Computed values

- NpTaO4 in P2/c: r2SCAN minimum tantalum–oxygen bond distance d_min 1.88 Å, minimum neptunium–oxygen bond distance d_min 2.38 Å
- MoTeS in R3m: r2SCAN+rVV10 principal component of the electric field gradient at the sulfur site -4.76 ×10²¹ V/m², quadrupole asymmetry parameter for sulfur 0.00, S quadrupolar coupling constant CQ (absolute value) 7.98 MHz, highest NQR transition frequency for S 3.99 MHz